At the optB88-vdW level, Pb₅Ge₃O₁₁ (P3, No. 143) shows a heat of formation of -1.58 eV atom⁻¹.